Task: estimate the r2SCAN with HSE06 band edges result for a P_As center in CaGa₂As₂ (calcium gallium arsenide) (R3̄m) (under the most favorable growth conditions for the defect).
Answer: formation energy (charge 0, Fermi level at VBM) 0.05 eV

Q: What does r2SCAN+rVV10 with HSE06 band edges give for a V_Mg center in MgCd₂ZnSe₄ (magnesium cadmium zinc selenide) (I4̄) (under the most favorable growth conditions for the defect) (remark: further charges may be stable)?
A: The formation energy (charge +4, Fermi level at VBM) is 1.99 eV, the formation energy (charge +3, Fermi level at VBM) is 1.42 eV, the formation energy (charge +2, Fermi level at VBM) is 1.31 eV, the formation energy (charge 0, Fermi level at VBM) is 2.27 eV, the formation energy (charge -1, Fermi level at VBM) is 2.73 eV and the formation energy (charge -2, Fermi level at VBM) is 3.96 eV.

Task: estimate the r2SCAN with HSE06 band edges result for Sr on Ag's site in CaAgSb (Pnma) (in the growth that favours it most) (remark: further charges may be stable).
Answer: formation energy (charge +1, Fermi level at VBM) 1.88 eV and formation energy (charge 0, Fermi level at VBM) 2.28 eV

Task: estimate the r2SCAN+rVV10 with HSE06 band edges result for C on N's site in PNF2 (Cmc21) (in the growth that favours it most).
Answer: formation energy (charge +1, Fermi level at VBM) 2.42 eV, formation energy (charge 0, Fermi level at VBM) 3.08 eV and formation energy (charge -1, Fermi level at VBM) 6.66 eV

Q: What does r2SCAN with HSE06 band edges give for a Moᵢ center in La₆MoO₁₂ (lanthanum molybdenum oxide) (R3̄) (under the most favorable growth conditions for the defect) (remark: further charges may be stable)?
A: The formation energy (charge +6, Fermi level at VBM) is -11.97 eV, the formation energy (charge +5, Fermi level at VBM) is -10.16 eV, the formation energy (charge +4, Fermi level at VBM) is -8.14 eV, the formation energy (charge +3, Fermi level at VBM) is -5.61 eV and the formation energy (charge +2, Fermi level at VBM) is -2.95 eV.

Task: estimate the r2SCAN with HSE06 band edges result for a V_Al center in ordered Ga₀.₅Al₀.₅P (R3m) (under the most favorable growth conditions for the defect).
Answer: formation energy (charge +3, Fermi level at VBM) 1.26 eV, formation energy (charge +2, Fermi level at VBM) 2.15 eV, formation energy (charge +1, Fermi level at VBM) 2.60 eV, formation energy (charge 0, Fermi level at VBM) 3.98 eV, formation energy (charge -2, Fermi level at VBM) 5.85 eV and formation energy (charge -3, Fermi level at VBM) 7.43 eV

Task: estimate the r2SCAN+rVV10 with HSE06 band edges result for Hg vacancy in stannite Cu2HgSiTe4 (I-42m) (in the growth that favours it most).
Answer: formation energy (charge 0, Fermi level at VBM) 1.36 eV, formation energy (charge -1, Fermi level at VBM) 1.38 eV and formation energy (charge -2, Fermi level at VBM) 1.48 eV

Q: What does r2SCAN+rVV10 with HSE06 band edges give for a Sb_Ga center in CuAu-ordered GaSb₀.₅As₀.₅ (under the most favorable growth conditions for the defect) (remark: further charges may be stable)?
A: The formation energy (charge +2, Fermi level at VBM) is 1.05 eV, the formation energy (charge +1, Fermi level at VBM) is 1.22 eV and the formation energy (charge 0, Fermi level at VBM) is 1.66 eV.

Q: What does r2SCAN with HSE06 band edges give for a Zr_Sc center in BiScO₄ (bismuth scandium oxide) (Cmmm) (assuming phase equilibrium with the bulk decomposition products) (remark: further charges may be stable)?
A: The formation energy (charge +1, Fermi level at VBM) is -1.50 eV.

Task: estimate the r2SCAN with HSE06 band edges result for Sb on U's site in UO3 (Pm-3m) (in equilibrium with the phases into which the crystal would decompose) (remark: The perfect crystal gains by a distortion that a defect or a carrier set off in another calculation, so it is probably unstable at 0 K, and these numbers are for the undistorted form).
Answer: formation energy (charge -1, Fermi level at VBM) 2.86 eV

Task: estimate the r2SCAN+rVV10 with HSE06 band edges result for a S_Sn center in SnGeS₃ (P2₁/c) (under the most favorable growth conditions for the defect) (remark: further charges may be stable).
Answer: formation energy (charge +2, Fermi level at VBM) 1.72 eV, formation energy (charge +1, Fermi level at VBM) 1.84 eV and formation energy (charge 0, Fermi level at VBM) 1.99 eV

Q: What does r2SCAN with HSE06 band edges give for a S_Cd center in ordered Cd₀.₂Zn₀.₈S (P3m1) (Wyckoff position 1a at (0, 0, 0), chemical potentials most favourable to the defect) (remark: further charges may be stable)?
A: The formation energy (charge +2, Fermi level at VBM) is 0.66 eV, the formation energy (charge +1, Fermi level at VBM) is 0.89 eV and the formation energy (charge 0, Fermi level at VBM) is 1.61 eV.

Q: What does r2SCAN with HSE06 band edges give for a Hᵢ center in GaSr₂BaO₄F (I4/mcm) (under the most favorable growth conditions for the defect)?
A: The formation energy (charge +1, Fermi level at VBM) is -2.02 eV and the formation energy (charge -1, Fermi level at VBM) is 6.24 eV.

Q: What does r2SCAN with HSE06 band edges give for Sn on Bi's site in Aurivillius-phase SrBi2Ta2O9 (Cmc21) (in the growth that favours it most)?
A: The formation energy (charge +1, Fermi level at VBM) is -0.83 eV, the formation energy (charge 0, Fermi level at VBM) is 1.77 eV and the formation energy (charge -1, Fermi level at VBM) is 4.01 eV.

Task: estimate the r2SCAN+rVV10 with HSE06 band edges result for a V_Cd center in BeCdSn₂As₄ (beryllium cadmium tin arsenide) (I4̄) (under the most favorable growth conditions for the defect) (remark: further charges may be stable).
Answer: formation energy (charge +1, Fermi level at VBM) 1.81 eV, formation energy (charge 0, Fermi level at VBM) 2.00 eV, formation energy (charge -1, Fermi level at VBM) 2.29 eV and formation energy (charge -2, Fermi level at VBM) 2.46 eV

Task: estimate the r2SCAN with HSE06 band edges result for O on P's site in CdZnGe2P4 (I-4) (in the growth that favours it most).
Answer: formation energy (charge +1, Fermi level at VBM) 1.10 eV, formation energy (charge 0, Fermi level at VBM) 2.01 eV, formation energy (charge -1, Fermi level at VBM) 2.93 eV, formation energy (charge -2, Fermi level at VBM) 5.02 eV and formation energy (charge -3, Fermi level at VBM) 7.05 eV

Q: What does r2SCAN with HSE06 band edges give for a Co_Hf center in RbLiHfS₃ (rubidium lithium hafnium sulfide) (Cmcm) (under the most favorable growth conditions for the defect)?
A: The formation energy (charge -3, Fermi level at VBM) is 6.46 eV.

Task: estimate the r2SCAN with HSE06 band edges result for a Hᵢ center in cubic W₂ZrO₈ (P2₁3) (under the most favorable growth conditions for the defect).
Answer: formation energy (charge +1, Fermi level at VBM) -2.69 eV, formation energy (charge 0, Fermi level at VBM) 1.41 eV and formation energy (charge -1, Fermi level at VBM) 5.65 eV

Q: What does r2SCAN with HSE06 band edges give for a C_Al center in Al₃BC₃ (P6₃cm) (Wyckoff position 4b at (1/3, 2/3, 0.03), growth conditions that minimize the defect formation energy)?
A: The formation energy (charge +1, Fermi level at VBM) is 3.35 eV, the formation energy (charge 0, Fermi level at VBM) is 5.05 eV and the formation energy (charge -1, Fermi level at VBM) is 7.92 eV.

Q: What does r2SCAN with HSE06 band edges give for a V_Ge center in MgGe₂O₅ (P1̄) (2i site, fractional coordinates 0.31, 0.68, 0.76, growth regime where this defect forms most readily) (remark: further charges may be stable)?
A: The formation energy (charge +2, Fermi level at VBM) is 2.63 eV, the formation energy (charge +1, Fermi level at VBM) is 4.17 eV, the formation energy (charge 0, Fermi level at VBM) is 5.84 eV, the formation energy (charge -1, Fermi level at VBM) is 8.59 eV, the formation energy (charge -2, Fermi level at VBM) is 10.91 eV and the formation energy (charge -3, Fermi level at VBM) is 13.26 eV.

Task: estimate the r2SCAN with HSE06 band edges result for a Li_Mg center in ordered MgSe₀.₂S₀.₈ (I4/mmm) (Wyckoff position 2a at (0, 0, 0), chemical potentials most favourable to the defect) (remark: further charges may be stable).
Answer: formation energy (charge +1, Fermi level at VBM) 1.35 eV, formation energy (charge 0, Fermi level at VBM) 0.95 eV and formation energy (charge -1, Fermi level at VBM) 1.48 eV

Task: estimate the r2SCAN with HSE06 band edges result for an In_Zn center in zincblende ZnO (under the most favorable growth conditions for the defect) (remark: further charges may be stable).
Answer: formation energy (charge +1, Fermi level at VBM) -1.79 eV

Q: What does r2SCAN+rVV10 with HSE06 band edges give for a V_Se center in Ag₂BeSnSe₄ (silver beryllium tin selenide) (I4̄2m) (under the most favorable growth conditions for the defect) (remark: further charges may be stable)?
A: The formation energy (charge 0, Fermi level at VBM) is 0.97 eV.

Q: What does r2SCAN with HSE06 band edges give for a Cu_Rb center in RbCu₂VS₄ (rubidium copper vanadium sulfide) (Ama2) (under the most favorable growth conditions for the defect)?
A: The formation energy (charge 0, Fermi level at VBM) is 1.20 eV and the formation energy (charge -1, Fermi level at VBM) is 3.38 eV.